Simulation summary

According to r²SCAN, Zr2PtCuAl4 (Amm2) has a cell volume per atom of 16.7 Å^3/atom.